First-principles data

Within DFT (r2SCAN), ZrIr₂Zn (P4/mmm) is found to have a mean Zr Bader volume of 11.4 Å³, a mean Ir Bader volume of 19.7 Å³ and a mean Zn Bader volume of 11.2 Å³.
CuAu (C2/m) was studied in DFT (r2SCAN), where its mean Cu Bader volume equals 11.1 Å³ and its mean Au Bader volume equals 17.9 Å³.
Within DFT (r2SCAN), C (Fd-3m) is found to have a mean C Bader volume of 5.6 Å³.
Within DFT (r2SCAN), Sr4SnO6 (R-3c) is found to have a mean Sr Bader volume of 16.9 Å³, a mean Sn Bader volume of 9.9 Å³ and a mean O Bader volume of 15.4 Å³.
Within r2SCAN+rVV10, NaLiAc₂Te₄ (P2/m) is found to have a mean Na Bader volume of 10.2 Å³, a mean Li Bader volume of 4.8 Å³, a mean Ac Bader volume of 27.2 Å³ and a mean Te Bader volume of 52.6 Å³.
FrUCl6 (R-3m) was studied in r2SCAN+U, where its mean Fr Bader volume equals 44.0 Å³, its mean U Bader volume equals 17.3 Å³ and its mean Cl Bader volume equals 35.5 Å³.
SrCa₅ (P4/mmm) was studied in DFT (r2SCAN), where its mean Sr Bader volume equals 34.7 Å³ and its mean Ca Bader volume equals 47.1 Å³.
Within DFT (r2SCAN), AgIn₅O₈ (F-43m) is found to have a mean Ag Bader volume of 20.6 Å³, a mean In Bader volume of 12.7 Å³ and a mean O Bader volume of 13.8 Å³.
Sr2Ca(BO3)2 (C2/m) was studied in DFT (r2SCAN), where its mean Sr Bader volume equals 16.5 Å³, its mean Ca Bader volume equals 11.1 Å³, its mean B Bader volume equals 1.6 Å³ and its mean O Bader volume equals 15.1 Å³.
Within DFT (r2SCAN), TaNbAuC (R3m) is found to have a mean Ta Bader volume of 12.7 Å³, a mean Nb Bader volume of 13.6 Å³, a mean Au Bader volume of 22.1 Å³ and a mean C Bader volume of 11.0 Å³.
Sr3Sc2HfAs6 (C2/m) was studied in r2SCAN+rVV10, where its mean Sr Bader volume equals 19.1 Å³, its mean Sc Bader volume equals 11.5 Å³, its mean Hf Bader volume equals 14.6 Å³ and its mean As Bader volume equals 33.9 Å³.
Within DFT (r2SCAN), BaMgGa₄ (P6/mmm) is found to have a mean Ba Bader volume of 29.2 Å³, a mean Mg Bader volume of 7.1 Å³ and a mean Ga Bader volume of 25.2 Å³.